First-principles data

Crystal, Symmetry, Theory, Remark, Result
Nb3V5, Cmmm, DFT (r2SCAN), -, conventional cell volume (Z = 2) 241.4 Å³
Gd3O4F, I-4m2, DFT (r2SCAN), -, cell volume V (Z = 2) 257.6 Å³
gamma-gallium selenide, -, SCAN+rVV10, -, "cell volume (hexagonal axes, 12 atoms) 292.7 Å³"
Cd2Hg2STe3, R3m, DFT-PBEsol, -, conventional cell volume (hexagonal axes) 766.3 Å³; number of formula units Z 3; volume per atom 31.93 Å³
Mg2B3, C2/m, hybrid DFT (HSE06), doubtful: it relaxed to a cell whose proportions differ from the given one's by over 8%, unit-cell volume 135.7 Å³; number of atoms in the cell 10
Ge2Al2O5, P-3m1, DFT (LDA), -, cell volume V (Z = 1) 96.36 Å³
lithium hexafluorostannate, P-31m, DFT (r2SCAN), -, unit-cell volume 94.99 Å³; number of atoms in the cell 9
BaHfAs2O8, P-3, DFT (r2SCAN), -, cell volume V (Z = 1) 185.9 Å³; volume per atom 15.49 Å³
WMn3Zn4, P4/mmm, MACE-MPA-0 (machine-learned potential), -, unit-cell volume (8 atoms) 112.1 Å³
BaSrSi4, C2221, DFT-PBEsol, -, cell volume V 569.2 Å³; number of formula units Z 4
TiMo2N, P4/nmm, DFT (r2SCAN), -, cell volume 102.1 Å³; number of atoms in the cell 8; volume per atom 12.77 Å³
K5Pb3CuI12, Pm, HSEsol, -, volume of the unit cell 1016 Å³; number of formula units Z 1